Computed values

orthorhombic perovskite OsNaO3; PBE+D3; formation energy per atom: -1.30 eV/atom
Na6VBr6Cl2 (space group Fm-3m); r2SCAN+U+rVV10; formation energy per atom: -1.75 eV/atom
rhombohedral GaPd3Ca2 (space group R-3m, #166); r2SCAN; formation energy per atom: -0.81 eV/atom
trigonal RhLiTe2 (space group P-3m1, #164); r2SCAN+rVV10; formation energy per atom: -0.69 eV/atom
orthorhombic NpMnO4 (space group Cmmm, #65); r2SCAN+U; formation energy per atom: -2.83 eV/atom
orthorhombic MoV2Ti (space group Immm, #71); mBEEF (remark: doubtful: it includes the strain energy of another functional's geometry); formation energy per atom: -0.04 eV/atom
Ti2N2Te (space group P-3m1); MACE-MPA-0 (machine-learned potential); formation energy per atom: -1.25 eV/atom
monoclinic HgB12H12 (space group C2/c, #15); r2SCAN; formation energy per atom: -0.11 eV/atom
orthorhombic ScZn3S4 (space group Cmmm, #65); N12; formation energy per atom: -0.74 eV/atom
triclinic Ra16Ga16O41 (space group P1, #1), spin polarization neglected; r2SCAN; formation energy per atom: -2.40 eV/atom
tetragonal CuCeOS (space group P4/nmm, #129); PBEsol; formation energy per atom: -2.00 eV/atom
orthorhombic ZnCu2Zr3 (space group Cmmm, #65); r2SCAN; formation energy per atom: -0.17 eV/atom
BaAuIn3 (space group I4mm); PET-MAD-S 1.6 (machine-learned potential); formation energy per atom: -0.63 eV/atom
cubic Co4FeTi (space group F-43m, #216); r2SCAN-L (remark: doubtful: it includes the strain energy of another functional's geometry); formation energy per atom: -0.15 eV/atom
monoclinic RbBSe3 (space group P21/c, #14); r2SCAN+rVV10; formation energy per atom: -0.67 eV/atom
trigonal V3Ta2HfC3 (space group P3m1, #156); PET-OMat-S (machine-learned potential); formation energy per atom: -0.51 eV/atom